Calculated properties

Formula & Symmetry & Theory & Volume of the conventional unit cell [Å³] & Number of atoms in the cell \\
\hline
Sc₂GaTe & P6₃/mmc, no. 194 & DFT (r2SCAN) & 190.5 & 8 \\